Simulation summary

Hf3CBi2 (Immm) / r2SCAN+rVV10 / d_NN(Hf–C) 2.19 angstrom / d_NN(Hf–Bi) 3.17 angstrom
Cu₃TiTe₂S₂ (Cmm2, No. 35) / r²SCAN / d_NN(Ti–S) 2.27 angstrom / d_NN(Cu–S) 2.32 angstrom / d_NN(Cu–Te) 2.58 angstrom